DFT results

## MgHgTe2 [Cm]
GGA-PBEsol results
cell volume: 542.5 Å³
number of formula units Z: 4

## orthorhombic silver sulfate [Fddd]
r²SCANh results
cell volume (Z = 8): 764.4 Å³

## wadeite-type O9Rb2Si3Ti
r²SCAN results
cell volume: 412.5 Å³
number of atoms in the cell: 30
volume per atom: 13.75 Å³

## WZ aluminum arsenide
PBE+D3(BJ) results
cell volume (4 atoms): 91.09 Å³
volume per atom: 22.77 Å³